First-principles data

* Sc₄Ru₂ZnGa intermetallic (space group R3̄m), (112̄0) facet, 9.1 Å thick layer: GGA-PBEsol surface energy γ 1.56 J m⁻²
* nickel sulfide (Ni₄S) (space group P4̄2₁c), (001) facet, 7.5 Å thick layer: MS1 (remark: doubtful: it includes the strain energy of another functional's geometry) surface energy γ 1.84 J m⁻²
* CoGaAl2 (space group P42/mnm), (111) surface, no spin: r2SCAN+rVV10 surface energy γ 1.59 J m⁻²
* calciotantite (CaTa₄O₁₁), (101̄0) facet, 2 O termination above 2 O and 2 Ta: r²SCAN surface energy γ 1.41 J m⁻²
* Au₇Hg intermetallic (space group P6̄m2), (101̄3) facet: r²SCAN surface energy γ 0.79 J m⁻²
* LiMg₃Zn intermetallic (space group Cmcm), (131) facet: r²SCAN surface energy γ 0.84 J m⁻²
* (110)-oriented Ta₂Os₅GeB₂ surface (space group P4/mbm): r²SCAN surface energy γ 2.69 J m⁻²
* (100)-oriented sulfuric anhydride surface (space group P2₁/c), 2 O termination above S: r2SCAN+rVV10 surface energy γ 0.11 J m⁻²
* (211)-oriented Th3P4-type Th₃Sb₄ surface: r²SCAN surface energy γ 0.98 J m⁻²
* yttrium iron silicide (YFe₂Si₂) (space group I4/mmm), (105) facet: r²SCAN surface energy γ 1.83 J m⁻²
* scandium nitride (Sc₆N₅) (space group C2/m), (101̄) facet, Sc termination above Sc₄N₅: r²SCAN surface energy γ 1.37 J m⁻²
* (112̄0)-oriented La₂Cu₂GeSn surface (space group P6̄m2), 6.6 Å thick layer: r2SCAN+SOC (remark: doubtful: it includes the strain energy of another functional's geometry) surface energy γ 1.29 J m⁻²